Computed values

LiRbSe in P4/nmm; r2SCAN+rVV10; nearest neighbours (Li–Se): 2.66 Å; nearest neighbours (Rb–Li): 3.42 Å
MgY2Te4 in Pnma; DFT-HSE06; computed band gap: 1.96 eV
Ru4Mg4Y5 in I4/m; DFT-r2SCAN; shear modulus: 31.4 GPa; Young's modulus: 83.4 GPa; Poisson ratio: 0.33; density: 5.67 g/cm³; hydrostatic bulk modulus: 79.9 GPa; universal anisotropy index: 0.77
ZnAg2Hf in Fm-3m; MACE-MPA-0 (machine-learned potential); shear modulus (Hill average): 23.93 GPa; Young's modulus (Hill average): 66.80 GPa; elastic constant C11: 116.9 GPa; elastic constant C12: 102.0 GPa; elastic constant C44: 49.52 GPa; Poisson's ratio (Hill average): 0.396